DFT results

Within r2SCAN, harmonic, Ag3SiTe4 (I-42m) is found to have a first phonon band gap edge ratio from r2SCAN (upper/lower, 1 when there is no gap) of 2.05, a ZPVE (r²SCAN) of 22.2 meV atom⁻¹ and a DFT (r2SCAN) vibrational entropy at T = 298 K of 366.4 J/(mol K).
Within r2SCAN+rVV10, harmonic, MgCN2 (Cmcm) is found to have a first phonon band gap edge ratio from r2SCAN (upper/lower, 1 when there is no gap) of 1.19, a ZPVE (r²SCAN) of 111.3 meV atom⁻¹ and a DFT (r2SCAN) vibrational entropy at T = 298 K of 58.0 J/(mol K).
Li2Cd3O4 (R-3m) was studied in r2SCAN, harmonic, where its first phonon band gap edge ratio from r2SCAN (upper/lower, 1 when there is no gap) equals 1.01, its ZPVE (r²SCAN) equals 54.2 meV atom⁻¹ and its DFT (r2SCAN) vibrational entropy at T = 298 K equals 205.2 J/(mol K).
ScHf7Os8 (Pm-3m) was studied in r2SCAN, harmonic, where its first phonon band gap edge ratio from r2SCAN (upper/lower, 1 when there is no gap) equals 1.3, its ZPVE (r²SCAN) equals 28.4 meV atom⁻¹ and its DFT (r2SCAN) vibrational entropy at T = 298 K equals 549 J/(mol K).
Within r2SCAN, harmonic, Pt2Ti9N8 (R-3m) is found to have a first phonon band gap edge ratio from r2SCAN (upper/lower, 1 when there is no gap) of 1.44, a ZPVE (r²SCAN) of 66.9 meV atom⁻¹ and a DFT (r2SCAN) vibrational entropy at T = 298 K of 361 J/(mol K).
magnesite (MgCO3) (R-3c) was studied in r2SCAN, harmonic, where its first phonon band gap edge ratio from r2SCAN (upper/lower, 1 when there is no gap) equals 1.48, its ZPVE (r²SCAN) equals 111.6 meV atom⁻¹ and its DFT (r2SCAN) vibrational entropy at T = 298 K equals 64.0 J/(mol K). Measurements on MgCO3 (R-3c) find a standard entropy of 65.7 J/(mol K) (298 K).
AgGaAl4S8 (F-43m) was studied in r2SCAN, harmonic, where its first phonon band gap edge ratio from r2SCAN (upper/lower, 1 when there is no gap) equals 1.02, its ZPVE (r²SCAN) equals 47.3 meV atom⁻¹ and its DFT (r2SCAN) vibrational entropy at T = 298 K equals 346 J/(mol K).
Within r2SCAN, harmonic, D019 YAl3 (P63/mmc) is found to have a first phonon band gap edge ratio from r2SCAN (upper/lower, 1 when there is no gap) of 1.07, a ZPVE (r²SCAN) of 41.5 meV atom⁻¹ and a DFT (r2SCAN) vibrational entropy at T = 298 K of 104.4 J/(mol K).